Simulation summary

We ran DFT (r2SCAN) on Ba$_{2}$PtSi (space group R3m) and found that its volume of the unit cell (hexagonal axes, Z = 3) is 447.4 Å³.